First-principles data

[DFT-r2SCAN] Bi3TaO7 [No. 20], (110)-oriented surface, top layer a half-occupied layer of O, then Bi, Bi, a half-occupied layer of O and O: perpendicular relaxation of the outermost oxygen atoms away from the slab's central plane = -0.30 Å
[DFT-r2SCAN] Al2SeO6 [Pnnm], (001) surface, ending in half a plane of SeO2 over 2 O: perpendicular relaxation of the outermost selenium atoms away from the slab's central plane = -0.11 Å, perpendicular relaxation of the outermost oxygen atoms away from the slab's central plane = 0.57 Å
[DFT-r2SCAN] BaAg2TiS4 [I222], (001) surface, ending in Ag over 2 S: perpendicular relaxation of the outermost silver atoms away from the slab's central plane = -0.22 Å
[DFT-r2SCAN] Ti2MoSn [No. 123], (110)-oriented surface, top layer Ti2MoSn, then Ti2MoSn: perpendicular relaxation of the outermost titanium atoms away from the slab's central plane = -0.14 Å, perpendicular relaxation of the outermost molybdenum atoms away from the slab's central plane = -0.11 Å, perpendicular relaxation of the outermost tin atoms away from the slab's central plane = 0.42 Å
[DFT-r2SCAN] YNiAl3 [No. 62], (101)-oriented surface, top layer Al, then Al and Y: perpendicular relaxation of the outermost aluminum atoms away from the slab's central plane = -0.14 Å
[DFT-r2SCAN] CoAsS [No. 31], (010)-oriented surface, top layer S, then Co: perpendicular relaxation of the outermost sulfur atoms away from the slab's central plane = -0.02 Å
[DFT-r2SCAN] Ca3InN3 [No. 63], (010)-oriented surface, top layer Ca, then Ca2N3: perpendicular relaxation of the outermost calcium atoms away from the slab's central plane = 0.24 Å
[r2SCAN+rVV10] Pr2USe5 [Pnma], (001) surface, ending in Se over 3 Se: perpendicular relaxation of the outermost selenium atoms away from the slab's central plane = -0.01 Å
[DFT-r2SCAN] CoNiSi4 [P4/mmm], (101) surface, ending in 2 Si over CoNi: perpendicular relaxation of the outermost silicon atoms away from the slab's central plane = -0.12 Å
[DFT-r2SCAN] NbCrSi [No. 189], (10-10)-oriented surface, top layer Nb, then Si: perpendicular relaxation of the outermost niobium atoms away from the slab's central plane = -0.23 Å
[r2SCAN+rVV10] GeTe [No. 62], (100)-oriented surface, top layer Ge, then Te: perpendicular relaxation of the outermost germanium atoms away from the slab's central plane = -0.04 Å
[r2SCAN+U] YCrTeO6 [No. 163], (0001)-oriented surface, top layer a half-occupied layer of Y, then 3 O: perpendicular relaxation of the outermost yttrium atoms away from the slab's central plane = -1.31 Å
[DFT-r2SCAN] Cu2CdSnSeS3 [Cm], (010) surface, ending in CuS over CdSnSeS: perpendicular relaxation of the outermost copper atoms away from the slab's central plane = -0.61 Å, perpendicular relaxation of the outermost sulfur atoms away from the slab's central plane = 0.28 Å
[DFT-r2SCAN] NaCl-type BaO, (210)-oriented surface, top layer BaO, then BaO: perpendicular relaxation of the outermost barium atoms away from the slab's central plane = -0.08 Å, perpendicular relaxation of the outermost oxygen atoms away from the slab's central plane = -0.31 Å
[DFT-r2SCAN] Y4AlN3 [P63/mmc], (10-10) surface, ending in Y2AlN2 over Y4N2: perpendicular relaxation of the outermost yttrium atoms away from the slab's central plane = -0.16 Å, perpendicular relaxation of the outermost aluminum atoms away from the slab's central plane = -1.84 Å, perpendicular relaxation of the outermost nitrogen atoms away from the slab's central plane = -0.48 Å
[DFT-r2SCAN] YCuOTe [No. 129], (102)-oriented surface, top layer CuO, then Te: perpendicular relaxation of the outermost oxygen atoms away from the slab's central plane = -0.16 Å, perpendicular relaxation of the outermost copper atoms away from the slab's central plane = -0.84 Å
[DFT-r2SCAN] AgSnO(PO4) [C2/c], (100) surface, ending in O over O and AgSnOP: perpendicular relaxation of the outermost oxygen atoms away from the slab's central plane = -0.09 Å
[DFT-r2SCAN] Ca2NiPtO6 [No. 12], (001)-oriented surface, top layer a half-occupied layer of Ni, then O: perpendicular relaxation of the outermost nickel atoms away from the slab's central plane = -0.70 Å
[DFT-r2SCAN] RuSbS [P21/c], (100) surface, ending in Sb over Ru: perpendicular relaxation of the outermost antimony atoms away from the slab's central plane = -0.01 Å
[DFT-r2SCAN] NiCu3 [No. 47], (001)-oriented surface, top layer a half-occupied layer of Cu, then Cu and Ni: perpendicular relaxation of the outermost copper atoms away from the slab's central plane = -0.17 Å
[DFT-r2SCAN] Li3In2 [No. 166], (10-11)-oriented surface, top layer Li, then In, Li and In: perpendicular relaxation of the outermost lithium atoms away from the slab's central plane = 0.31 Å
[DFT-r2SCAN] Y3Ag2Au [No. 123], (103)-oriented surface, top layer Y3Ag2Au, then Y3Ag2Au: perpendicular relaxation of the outermost yttrium atoms away from the slab's central plane = 0.01 Å, perpendicular relaxation of the outermost gold atoms away from the slab's central plane = -0.36 Å
[DFT-r2SCAN] TiTa3N4 [No. 221], (211)-oriented surface, top layer a half-occupied layer of Ta2N2, then TiTaN2: perpendicular relaxation of the outermost tantalum atoms away from the slab's central plane = -0.38 Å, perpendicular relaxation of the outermost nitrogen atoms away from the slab's central plane = -0.25 Å
[DFT-r2SCAN] SiB6 [No. 166], (10-11)-oriented surface, top layer Si, then B: perpendicular relaxation of the outermost silicon atoms away from the slab's central plane = -0.29 Å
[DFT-r2SCAN] Ni3Pt4Sn [I4/mmm], (114) surface, ending in Ni3Pt4Sn over Ni3Pt4Sn: perpendicular relaxation of the outermost platinum atoms away from the slab's central plane = -0.06 Å, perpendicular relaxation of the outermost nickel atoms away from the slab's central plane = -0.05 Å, perpendicular relaxation of the outermost tin atoms away from the slab's central plane = 0.21 Å
[DFT-r2SCAN] Zr4N3 [No. 12], (31-1)-oriented surface, top layer Zr4N3, then Zr4N3: perpendicular relaxation of the outermost zirconium atoms away from the slab's central plane = -0.08 Å, perpendicular relaxation of the outermost nitrogen atoms away from the slab's central plane = 0.08 Å
[r2SCAN+rVV10] vendidaite (Al2(SO4)(OH)3Cl·6H2O), (010)-oriented surface, top layer 2 H, then 2 O: perpendicular relaxation of the outermost hydrogen atoms away from the slab's central plane = -0.04 Å
[DFT-r2SCAN] BaLaSi2 [No. 63], (100)-oriented surface, top layer BaLaSi2, then BaLaSi2: perpendicular relaxation of the outermost silicon atoms away from the slab's central plane = -0.18 Å, perpendicular relaxation of the outermost lanthanum atoms away from the slab's central plane = -0.19 Å
[DFT-r2SCAN] Sc2CuAu3 [P4mm], (100) surface, ending in half a plane of ScCuAu over ScAu2: perpendicular relaxation of the outermost scandium atoms away from the slab's central plane = -0.20 Å, perpendicular relaxation of the outermost copper atoms away from the slab's central plane = -0.31 Å, perpendicular relaxation of the outermost gold atoms away from the slab's central plane = -0.07 Å
[DFT-r2SCAN] Rh2MnSb [No. 139], (101)-oriented surface, top layer a half-occupied layer of Sb, then Rh: perpendicular relaxation of the outermost antimony atoms away from the slab's central plane = -0.04 Å
[r2SCAN+rVV10] ordered CdTe0.5Se0.5 [No. 122], (110)-oriented surface, top layer Cd, then TeSe: perpendicular relaxation of the outermost cadmium atoms away from the slab's central plane = -0.61 Å
[DFT-r2SCAN] ordered Mg0.25Zn0.75Se [No. 121], (001)-oriented surface, top layer a half-occupied layer of Zn, then 2 Se: perpendicular relaxation of the outermost zinc atoms away from the slab's central plane = -1.20 Å